Computed values

delafossite PdCoO2 (space group R-3m) by DFT (PBEsol) → cell volume V (hexagonal axes) 121.4 Å³, number of atoms in the cell 12
Cu-Zn compound Cu₂Zn₃ (space group R3̄m) by r2SCAN meta-GGA → cell volume (hexagonal axes) 190.8 Å³, number of atoms in the cell 15
Hf₄NbN₅ (hafnium niobium nitride) (space group P6̄m2) by r2SCAN meta-GGA → unit cell volume (10 atoms) 114.8 Å³
InGa2Al3As6 (space group R3) by GFN1-xTB (tight binding) → volume of the unit cell (hexagonal axes, Z = 3) 824.9 Å³, volume per atom 22.91 Å³
Ta-Nb-Au compound TaNb₃Au₈ (space group Immm) by HSE12s → unit cell volume 409.6 Å³, number of formula units Z 2, volume per atom 17.07 Å³
Zr3C2 (space group R-3c) by r2SCAN meta-GGA → volume of the conventional unit cell (hexagonal axes) 464.5 Å³, number of formula units Z 6
rock-salt HgTe (space group Fm-3m) by DFT (PBEsol) → conventional cell volume 216.8 Å³, number of formula units Z 4
CsKInBi (space group R3m) by HSE06 hybrid DFT → cell volume (hexagonal axes, Z = 3) 545.7 Å³, volume per atom 45.48 Å³